Computed values

Calculations on triclinic Sr3LaFe2Ta2O12 (#1) with r2SCAN+U shifted to the HSE06 gap yield a RI (long-wavelength limit) of 2.20, a high-frequency dielectric constant of 4.84, a n at 589 nm of 2.26, a zero-frequency electronic birefringence Δn(0) of 0.129, an optical birefringence at 589 nm of 0.071 and a direct absorption edge (α = 1 μm⁻¹) of 1.16 eV.
Calculations on orthorhombic Cs2PbBr3Cl (#71) with r2SCAN shifted to the HSE06 gap + spin-orbit coupling yield a RI (long-wavelength limit) of 1.91, a high-frequency dielectric constant of 3.64, a n at 589 nm of 2.18, a zero-frequency electronic birefringence Δn(0) of 0.116, an optical birefringence at 589 nm of 0.462 and a direct absorption edge (α = 1 μm⁻¹) of 2.06 eV.
Calculations on Ho3Ga5O12 garnet with r2SCAN shifted to the HSE06 gap (remark: 4f levels left out) yield a RI (long-wavelength limit) of 1.89, a high-frequency dielectric constant of 3.58, a n at 589 nm of 1.92, an Abbe number of 49, a direct absorption edge (α = 1 μm⁻¹) of 5.32 eV and a theoretical onset–gap separation (E_onset − E_gap) of 0.00 eV.
With r2SCAN+rVV10 shifted to the HSE06 gap, we obtain for tetragonal K2MnGeSe4 (#121) a RI (long-wavelength limit) of 2.29, a high-frequency dielectric constant of 5.26, a n at 589 nm of 2.44, a zero-frequency electronic birefringence Δn(0) of 0.221, an optical birefringence at 589 nm of 0.277 and a direct absorption edge (α = 1 μm⁻¹) of 2.86 eV.
Calculations on Tl2InNpI6 (R3) with r2SCAN+rVV10 shifted to the HSE06 gap yield a RI (long-wavelength limit) of 2.10, a high-frequency dielectric constant of 4.42, a n at 589 nm of 2.19, a zero-frequency electronic birefringence Δn(0) of 0.028, an optical birefringence at 589 nm of 0.028 and an Abbe number of 16.
Calculations on orthorhombic RuAl2 (#70) with r2SCAN shifted to the HSE06 gap yield a RI (long-wavelength limit) of 4.21, a high-frequency dielectric constant of 17.7, a n at 589 nm of 5.72, a zero-frequency electronic birefringence Δn(0) of 0.400, an optical birefringence at 589 nm of 1.306 and a direct absorption edge (α = 1 μm⁻¹) of 1.74 eV.
With r2SCAN+rVV10 shifted to the HSE06 gap, we obtain for triclinic C8H12ClN3O (#2) a RI (long-wavelength limit) of 1.74, a high-frequency dielectric constant of 3.02, a n at 589 nm of 1.78, a zero-frequency electronic birefringence Δn(0) of 0.280, an optical birefringence at 589 nm of 0.314 and an Abbe number of 27.
Calculations on monoclinic C14H8AgN5 (#15) with r2SCAN+rVV10 shifted to the HSE06 gap yield a RI (long-wavelength limit) of 1.89, a high-frequency dielectric constant of 3.56, a n at 589 nm of 1.96, a zero-frequency electronic birefringence Δn(0) of 0.425, an optical birefringence at 589 nm of 0.473 and an Abbe number of 12.
With r2SCAN shifted to the HSE06 gap + spin-orbit coupling, we obtain for tetragonal YBiO2I2 (#99) a RI (long-wavelength limit) of 2.47, a high-frequency dielectric constant of 6.09, a n at 589 nm of 2.69, a zero-frequency electronic birefringence Δn(0) of 0.188, an optical birefringence at 589 nm of 0.271 and a direct absorption edge (α = 1 μm⁻¹) of 2.42 eV.
Calculations on monoclinic ZnSb2 (#14) with r2SCAN+rVV10 shifted to the HSE06 gap yield a RI (long-wavelength limit) of 3.64, a high-frequency dielectric constant of 13.3, a n at 589 nm of 4.30, a zero-frequency electronic birefringence Δn(0) of 0.239, an optical birefringence at 589 nm of 0.232 and a direct absorption edge (α = 1 μm⁻¹) of 1.05 eV.
With r2SCAN shifted to the HSE06 gap, we obtain for orthorhombic Ba3SrSn2 (#72) a RI (long-wavelength limit) of 3.92, a high-frequency dielectric constant of 15.4, a n at 589 nm of 3.25, a zero-frequency electronic birefringence Δn(0) of 0.220, an optical birefringence at 589 nm of 0.612 and a direct absorption edge (α = 1 μm⁻¹) of 0.41 eV.
With r2SCAN+rVV10 shifted to the HSE06 gap, we obtain for monoclinic Tl3Bi2PuS6 (#12) a RI (long-wavelength limit) of 3.00, a high-frequency dielectric constant of 9.00, a n at 589 nm of 3.35, a zero-frequency electronic birefringence Δn(0) of 0.002, an optical birefringence at 589 nm of 0.017 and a direct absorption edge (α = 1 μm⁻¹) of 2.21 eV.
With r2SCAN+rVV10 shifted to the HSE06 gap, we obtain for tetragonal Fr4TlCl5 (#79) a RI (long-wavelength limit) of 1.70, a high-frequency dielectric constant of 2.89, a n at 589 nm of 1.73, a zero-frequency electronic birefringence Δn(0) of 0.002, an optical birefringence at 589 nm of 0.004 and an Abbe number of 33.
Calculations on orthorhombic Na2TlLaF8 (#47) with r2SCAN shifted to the HSE06 gap yield a RI (long-wavelength limit) of 1.55, a high-frequency dielectric constant of 2.40, a n at 589 nm of 1.56, a zero-frequency electronic birefringence Δn(0) of 0.023, an optical birefringence at 589 nm of 0.025 and an Abbe number of 48.
With r2SCAN shifted to the HSE06 gap, we obtain for tetragonal Mg2SnS4 (#91) a RI (long-wavelength limit) of 2.33, a high-frequency dielectric constant of 5.45, a n at 589 nm of 2.47, a zero-frequency electronic birefringence Δn(0) of 0.001, an optical birefringence at 589 nm of 0.000 and a direct absorption edge (α = 1 μm⁻¹) of 2.95 eV.
With r2SCAN+rVV10 shifted to the HSE06 gap, we obtain for monoclinic Tl2ZrS3 (#11) a RI (long-wavelength limit) of 2.93, a high-frequency dielectric constant of 8.59, a n at 589 nm of 3.35, a zero-frequency electronic birefringence Δn(0) of 0.064, an optical birefringence at 589 nm of 0.089 and a direct absorption edge (α = 1 μm⁻¹) of 1.86 eV.
With r2SCAN+rVV10 shifted to the HSE06 gap, we obtain for rhombohedral CsNdTe2 (#166) a RI (long-wavelength limit) of 2.47, a high-frequency dielectric constant of 6.10, a n at 589 nm of 2.79, a zero-frequency electronic birefringence Δn(0) of 0.129, an optical birefringence at 589 nm of 0.249 and a direct absorption edge (α = 1 μm⁻¹) of 2.63 eV.
With r2SCAN+rVV10 shifted to the HSE06 gap, we obtain for Zn2P2S6 (P-1) a RI (long-wavelength limit) of 2.40, a high-frequency dielectric constant of 5.78, a n at 589 nm of 2.52, a zero-frequency electronic birefringence Δn(0) of 0.314, an optical birefringence at 589 nm of 0.356 and an Abbe number of 17.
With r2SCAN+rVV10 shifted to the HSE06 gap, we obtain for triclinic C16H32N8O4PtS4 (#2) a RI (long-wavelength limit) of 1.81, a high-frequency dielectric constant of 3.28, a n at 589 nm of 1.86, a zero-frequency electronic birefringence Δn(0) of 0.189, an optical birefringence at 589 nm of 0.214 and an Abbe number of 23.
Calculations on rhombohedral Ba4ZrTi3O12 (#166) with r2SCAN shifted to the HSE06 gap yield a RI (long-wavelength limit) of 2.11, a high-frequency dielectric constant of 4.45, a n at 589 nm of 2.17, a zero-frequency electronic birefringence Δn(0) of 0.030, an optical birefringence at 589 nm of 0.034 and an Abbe number of 26.
With r2SCAN shifted to the HSE06 gap, we obtain for orthorhombic TlScSb2O8 (#65) a RI (long-wavelength limit) of 2.03, a high-frequency dielectric constant of 4.12, a n at 589 nm of 2.09, a zero-frequency electronic birefringence Δn(0) of 0.131, an optical birefringence at 589 nm of 0.130 and a direct absorption edge (α = 1 μm⁻¹) of 3.49 eV.
Calculations on CsAuBrCl2 (I4/mmm) with r2SCAN+rVV10 shifted to the HSE06 gap yield a RI (long-wavelength limit) of 2.80, a high-frequency dielectric constant of 7.84, a zero-frequency electronic birefringence Δn(0) of 1.072, an optical birefringence at 589 nm of 0.308, a direct absorption edge (α = 1 μm⁻¹) of 1.13 eV and a theoretical onset–gap separation (E_onset − E_gap) of 0.05 eV.
Calculations on monoclinic RbPb2LaBr8 (#10) with r2SCAN shifted to the HSE06 gap + spin-orbit coupling yield a RI (long-wavelength limit) of 1.98, a high-frequency dielectric constant of 3.94, a n at 589 nm of 2.08, a zero-frequency electronic birefringence Δn(0) of 0.074, an optical birefringence at 589 nm of 0.086 and an Abbe number of 13.
Calculations on C2H7MnO8P (P21/c) with r2SCAN+U+rVV10 shifted to the HSE06 gap yield a RI (long-wavelength limit) of 1.63, a high-frequency dielectric constant of 2.66, a n at 589 nm of 1.65, a zero-frequency electronic birefringence Δn(0) of 0.131, an optical birefringence at 589 nm of 0.136 and an Abbe number of 62.
Calculations on trigonal IrTlPbH6 (#156) with r2SCAN shifted to the HSE06 gap + spin-orbit coupling yield a RI (long-wavelength limit) of 2.63, a high-frequency dielectric constant of 6.91, a n at 589 nm of 2.91, a zero-frequency electronic birefringence Δn(0) of 0.223, an optical birefringence at 589 nm of 0.264 and a direct absorption edge (α = 1 μm⁻¹) of 2.64 eV.
With r2SCAN+U shifted to the HSE06 gap, we obtain for triclinic CoFeF6 (#2) a RI (long-wavelength limit) of 1.64, a high-frequency dielectric constant of 2.68, a n at 589 nm of 1.67, a zero-frequency electronic birefringence Δn(0) of 0.035, an optical birefringence at 589 nm of 0.042 and an Abbe number of 23.
Measurements on Na2SiO2(OH)2·4H2O (P-1) find a refractive index of 1.456 (triclinic, at 589 nm, single listed value). With r2SCAN+rVV10 shifted to the HSE06 gap, we obtain for triclinic Na2SiO2(OH)2·4H2O (#2) a RI (long-wavelength limit) of 1.46, a high-frequency dielectric constant of 2.12, a n at 589 nm of 1.47, a zero-frequency electronic birefringence Δn(0) of 0.008, an optical birefringence at 589 nm of 0.008 and an Abbe number of 76.
Calculations on monoclinic CaAc2RhO6 (#14) with r2SCAN shifted to the HSE06 gap yield a RI (long-wavelength limit) of 2.39, a high-frequency dielectric constant of 5.69, a n at 589 nm of 1.21, a zero-frequency electronic birefringence Δn(0) of 0.171, an optical birefringence at 589 nm of 0.259 and a direct absorption edge (α = 1 μm⁻¹) of 1.70 eV.
With r2SCAN+rVV10 shifted to the HSE06 gap, we obtain for cubic RbK2P (#225) a RI (long-wavelength limit) of 2.37, a high-frequency dielectric constant of 5.62, a n at 589 nm of 2.83, a direct absorption edge (α = 1 μm⁻¹) of 1.88 eV, a theoretical onset–gap separation (E_onset − E_gap) of 0.07 eV and a direct absorption edge (α = 10 μm⁻¹) of 2.60 eV.
With r2SCAN shifted to the HSE06 gap, we obtain for orthorhombic Pr3ReO7 (#63) a RI (long-wavelength limit) of 2.23, a high-frequency dielectric constant of 4.96, a n at 589 nm of 2.14, a zero-frequency electronic birefringence Δn(0) of 0.084, an optical birefringence at 589 nm of 0.619 and a direct absorption edge (α = 1 μm⁻¹) of 1.75 eV.
With r2SCAN+rVV10 shifted to the HSE06 gap, we obtain for C6H10N2S2 (C2/c) a RI (long-wavelength limit) of 1.88, a high-frequency dielectric constant of 3.54, a n at 589 nm of 1.97, a zero-frequency electronic birefringence Δn(0) of 0.394, an optical birefringence at 589 nm of 0.510 and an Abbe number of 9.7.
With r2SCAN shifted to the HSE06 gap, we obtain for monoclinic zirconyl sulfate (ZrO(SO4)) (#15) a RI (long-wavelength limit) of 1.75, a high-frequency dielectric constant of 3.06, a n at 589 nm of 1.77, a zero-frequency electronic birefringence Δn(0) of 0.118, an optical birefringence at 589 nm of 0.129 and an Abbe number of 43.